Computed values

r2SCAN+rVV10 gives C₄H₉O₃ReS in No. 19 a spontaneous polarisation of 0.0 μC/cm². r2SCAN meta-GGA gives YSnF₇ in No. 4 a spontaneous polarisation of 0.4 μC/cm², a switching barrier upper bound of 0.4 meV/atom, a polar well depth upper bound of 0.4 meV/atom and a non-polar reference's energy above the crystal of 0.4 meV/atom.